r2SCAN+rVV10 gives the zinc indium chromium sulfide Zn2InCrS5 [P3m1, no. 156] a net magnetic moment of 0.00 μB/formula unit.
r2SCAN predicts that CaAu2Si2 [I4/mmm] has a magnetic moment of 0.00 μB/formula unit.
r2SCAN gives the chromium aluminum boride Cr3Al2B2 [Cmmm, no. 65] a net moment per formula unit of 0.00 μB.
TASK predicts that the vanadium cadmium iodide VCdI4 [C2/m, no. 12] (remark: other calculations of this phase find no net moment) has a net moment per formula unit of 3.00 μB.